| compound | space group | theory | result |
|---|---|---|---|
| PdFr2C2 | P-3m1 | r2SCAN + SOC | SOC-induced valence-band spin splitting 0.00 meV; valence-band linear Rashba/Dresselhaus spin-splitting coefficient 0.00 eV Å; conduction band spin-splitting energy 0.00 meV; conduction-band spin-splitting constant α 0.00 eV Å |
| C2H6ClN5O4 | P-1 | r2SCAN + SOC | SOC-induced valence-band spin splitting 0.00 meV; valence-band linear Rashba/Dresselhaus spin-splitting coefficient 0.00 eV Å; conduction band spin-splitting energy 0.00 meV; conduction-band spin-splitting constant α 0.00 eV Å |
| Li4Be3P3O12Cl | P-43n | r2SCAN + SOC | SOC-induced valence-band spin splitting 0.00 meV; conduction band spin-splitting energy 0.00 meV |
| V2CaK2O7 | P-1 | r2SCAN + SOC | SOC-induced valence-band spin splitting 0.00 meV; valence-band linear Rashba/Dresselhaus spin-splitting coefficient 0.00 eV Å; conduction band spin-splitting energy 0.00 meV; conduction-band spin-splitting constant α 0.00 eV Å |